Calculated properties

DFT (r2SCAN) predicts that RhCoTi2 (Fm-3m, cubic) has an ε2^inter(0.5 eV) of 66, an ε2^inter(0.75 eV) of 41, an ε2^inter(1 eV) of 25, an ε2^inter(1.25 eV) of 20, an ε2^inter(1.5 eV) of 16 and an ε2^inter(2 eV) of 22. DFT (r2SCAN) gives AlGa5La6 (Immm, orthorhombic) an ε2^inter(0.5 eV) of 4.7, an ε2^inter(0.75 eV) of 25, an ε2^inter(1 eV) of 45, an ε2^inter(1.25 eV) of 54, an ε2^inter(1.5 eV) of 44 and an ε2^inter(2 eV) of 23. DFT (r2SCAN) gives MgB (R-3m, rhombohedral) an ε2^inter(3 eV) of 19 and an ε2^inter(5 eV) of 1.8. DFT (r2SCAN) predicts that Ga2Cu3Sr (Cmcm, orthorhombic) has an ε2^inter(0.5 eV) of 83, an ε2^inter(0.75 eV) of 41, an ε2^inter(1 eV) of 34, an ε2^inter(1.25 eV) of 28, an ε2^inter(1.5 eV) of 27 and an ε2^inter(2 eV) of 16. r2SCAN+rVV10 gives Au3CuSr2Sb4 (P-4m2, tetragonal) an ε2^inter(3 eV) of 15 and an ε2^inter(5 eV) of 7.0. DFT (r2SCAN) gives D03 Mg3La an ε2^inter(3 eV) of 6.9 and an ε2^inter(5 eV) of 6.7. DFT (r2SCAN) gives ZnCu2Sc2 (Immm, orthorhombic) an ε2^inter(3 eV) of 6.9 and an ε2^inter(5 eV) of 9.0. DFT (r2SCAN) predicts that InPd2Zr2 (P4/mbm, tetragonal) has an ε2^inter(3 eV) of 15 and an ε2^inter(5 eV) of 11. DFT (r2SCAN) predicts that Ca2TiRh5B2 (P4/mbm) has an ε2^inter(3 eV) of 14 and an ε2^inter(5 eV) of 8.1. DFT (r2SCAN) predicts that Fe4LaB (P6/mmm, hexagonal) has an ε2^inter(0.5 eV) of 65, an ε2^inter(0.75 eV) of 42, an ε2^inter(1 eV) of 33, an ε2^inter(1.25 eV) of 29, an ε2^inter(1.5 eV) of 27 and an ε2^inter(2 eV) of 24. r2SCAN+rVV10 predicts that Ba3Zn2As4 (C2/m) has an ε2^inter(0.5 eV) of 0.47, an ε2^inter(0.75 eV) of 0.59, an ε2^inter(1 eV) of 1.3, an ε2^inter(1.25 eV) of 2.0, an ε2^inter(1.5 eV) of 2.0 and an ε2^inter(2 eV) of 4.7. DFT (r2SCAN) predicts that Zn6RhMn (P-6m2, hexagonal) has an ε2^inter(3 eV) of 20 and an ε2^inter(5 eV) of 9.6. DFT (r2SCAN) predicts that MoZn3 (P63/mmc) has an ε2^inter(3 eV) of 16 and an ε2^inter(5 eV) of 16. DFT (r2SCAN) predicts that PdRu2Lu3 (P4/mmm, tetragonal) has an ε2^inter(0.5 eV) of 67, an ε2^inter(0.75 eV) of 31, an ε2^inter(1 eV) of 29, an ε2^inter(1.25 eV) of 25, an ε2^inter(1.5 eV) of 20 and an ε2^inter(2 eV) of 12. DFT (r2SCAN) gives Zr4InGe7 (I-4m2) an ε2^inter(3 eV) of 20 and an ε2^inter(5 eV) of 13. r2SCAN+rVV10 predicts that Y4As2TeSe (P2/m, monoclinic) has an ε2^inter(0.5 eV) of 7.9, an ε2^inter(0.75 eV) of 2.7, an ε2^inter(1 eV) of 6.8, an ε2^inter(1.25 eV) of 4.8, an ε2^inter(1.5 eV) of 2.5 and an ε2^inter(2 eV) of 1.8. DFT (r2SCAN) gives Pt5TiMg4 (P4/mmm, tetragonal) an ε2^inter(0.5 eV) of 67, an ε2^inter(0.75 eV) of 60, an ε2^inter(1 eV) of 46, an ε2^inter(1.25 eV) of 31, an ε2^inter(1.5 eV) of 23 and an ε2^inter(2 eV) of 16. DFT (r2SCAN) predicts that CaLa7 (Fm-3m) has an ε2^inter(0.5 eV) of 161, an ε2^inter(0.75 eV) of 75, an ε2^inter(1 eV) of 47, an ε2^inter(1.25 eV) of 43, an ε2^inter(1.5 eV) of 32 and an ε2^inter(2 eV) of 18. DFT (r2SCAN) gives BaN4 (P-1, triclinic) an ε2^inter(0.5 eV) of 37, an ε2^inter(0.75 eV) of 25, an ε2^inter(1 eV) of 14, an ε2^inter(1.25 eV) of 9.0, an ε2^inter(1.5 eV) of 4.9 and an ε2^inter(2 eV) of 3.3. DFT (r2SCAN) gives Sr2Zn4InSi3 (P-4m2) an ε2^inter(0.5 eV) of 18, an ε2^inter(0.75 eV) of 16, an ε2^inter(1 eV) of 15, an ε2^inter(1.25 eV) of 14, an ε2^inter(1.5 eV) of 13 and an ε2^inter(2 eV) of 19. DFT (r2SCAN) predicts that BaMg3Cu (Pm-3m) has an ε2^inter(3 eV) of 10 and an ε2^inter(5 eV) of 2.6. DFT (r2SCAN) gives Ir5CaP2 (Immm, orthorhombic) an ε2^inter(3 eV) of 15 and an ε2^inter(5 eV) of 8.6. DFT (r2SCAN) predicts that ScTi3Rh4 (P4/mmm) has an ε2^inter(3 eV) of 18 and an ε2^inter(5 eV) of 12. DFT (r2SCAN) gives Li2TaO3 (Immm) an ε2^inter(3 eV) of 0.04 and an ε2^inter(5 eV) of 1.0. DFT (r2SCAN) gives Sr3Ge5 (Cmcm, orthorhombic) an ε2^inter(0.5 eV) of 23, an ε2^inter(0.75 eV) of 31, an ε2^inter(1 eV) of 15, an ε2^inter(1.25 eV) of 12, an ε2^inter(1.5 eV) of 15 and an ε2^inter(2 eV) of 12. DFT (r2SCAN) gives V2Ru2Ge (R-3m) an ε2^inter(0.5 eV) of 47, an ε2^inter(0.75 eV) of 26, an ε2^inter(1 eV) of 25, an ε2^inter(1.25 eV) of 27, an ε2^inter(1.5 eV) of 21 and an ε2^inter(2 eV) of 31. DFT (r2SCAN) predicts that LaIr2SnP (P4/nmm) has an ε2^inter(3 eV) of 15 and an ε2^inter(5 eV) of 10. DFT (r2SCAN) gives Rh4MgLa (F-43m, cubic) an ε2^inter(3 eV) of 11 and an ε2^inter(5 eV) of 9.3. DFT (r2SCAN) predicts that Ca2RhPt3Ge4 (P-4m2) has an ε2^inter(0.5 eV) of 52, an ε2^inter(0.75 eV) of 51, an ε2^inter(1 eV) of 41, an ε2^inter(1.25 eV) of 31, an ε2^inter(1.5 eV) of 28 and an ε2^inter(2 eV) of 17. DFT (r2SCAN) predicts that Zn5Cu12Ba2 (R-3m, rhombohedral) has an ε2^inter(3 eV) of 7.4 and an ε2^inter(5 eV) of 4.9. DFT (r2SCAN) gives RuTa3Zr2 (P63/mmc, hexagonal) an ε2^inter(0.5 eV) of 67, an ε2^inter(0.75 eV) of 55, an ε2^inter(1 eV) of 52, an ε2^inter(1.25 eV) of 47, an ε2^inter(1.5 eV) of 39 and an ε2^inter(2 eV) of 29. DFT (r2SCAN) predicts that Ni5P2 (Ibam, orthorhombic) has an ε2^inter(3 eV) of 9.1 and an ε2^inter(5 eV) of 7.2.